Calculated properties

Q: What does AM05 give for orthorhombic ordered ZrIn₀.₅Ga₀.₅ [Cmmm]?
A: The average DOS within approximately ±0.4 eV of the Fermi level is 0.675 states/eV per atom.

Task: estimate the DFT-r2SCAN result for rhombohedral Pr₂Fe₁₇N₃ [R-3m].
Answer: Pr 5d PDOS at EF (states/eV/Pr atom) 0.23, Fe 3d PDOS at EF (states/eV/Fe atom) 0.29 and N 2p PDOS at EF (states/eV/N atom) 0.21

Q: What does r²SCAN+rVV10 give for rhombohedral MgMnIn₄Se₈ [R3m]?
A: The average volume per atom is 25.5 Å³ per atom.

Task: estimate the DFT-r2SCAN result for hexagonal ScIr₃B₃ [P6₃/m].
Answer: electronic density of states at the Fermi level N(EF) 0.36 per eV per atom

Task: estimate the DFT-r2SCAN result for orthorhombic Cu₆Ag [Immm].
Answer: intensity reflection coefficient at 450 nm 58 %, intensity reflection coefficient at 550 nm 68 %, intensity reflection coefficient at 633 nm 73 % and intensity reflection coefficient at 650 nm 75 %

Task: estimate the MS-PBEl result for tetragonal Ba₄Sc₄As₃P [I4mm] (remark: doubtful: it includes the strain energy of another functional's geometry).
Answer: mixing enthalpy with respect to P4/nmm BaScAs and P4/nmm BaScP 1.043 meV per atom

Task: estimate the DFT-r2SCAN result for tetragonal Pd₇SbP₂ [I4/mmm].
Answer: E_f -0.47 eV/atom

Task: estimate the r²SCAN+rVV10 with HSE06 band edges result for a Tl interstitial in rhombohedral TlNdS₂ [R-3m] (remark: further charges may be stable).
Answer: no. of unpaired electrons for defect charge +1 0.00, no. of unpaired electrons for defect charge 0 1 and no. of unpaired electrons for defect charge -1 0.00